{"compound": "Sc₂Ir₁₂Si₇", "space_group": "P6̄", "method": "r²SCAN", "ωp [eV]": 1.98, "vF,rms [×10⁵ m/s]": 2.84, "ρ0λ product [×10⁻¹⁶ Ω m²]": 38.2, "minimum plasma frequency [eV]": 1.40, "highest plasma frequency ωp in any direction [eV]": 2.79, "ρλ product along the best axis [×10⁻¹⁶ Ω m²]": 20.5}